Computed values

According to r²SCAN + SOC, electrons in Cs3GeF7 in P4/mbm has a thermopower S with 1e+18 carriers/cm³ at 600 K of -508 μV K⁻¹, a thermopower S with 1e+19 carriers/cm³ at 600 K of -312 μV K⁻¹ and a thermopower S with 1e+20 carriers/cm³ at 600 K of -135 μV K⁻¹.
According to r²SCAN + SOC, electrons in NaZnP in P4/nmm has a thermopower S with 1e+18 carriers/cm³ at 600 K of -501 μV K⁻¹, a thermopower S with 1e+19 carriers/cm³ at 600 K of -305 μV K⁻¹ and a thermopower S with 1e+20 carriers/cm³ at 600 K of -125 μV K⁻¹.